DFT results

La$_2$Rh$_3$IrP$_4$ (P$\bar{4}$m2, No. 115)
functional: r²SCAN
interband part of Im ε(ω) at a photon energy of 3 eV: 12
interband part of Im ε(ω) at a photon energy of 5 eV: 9.9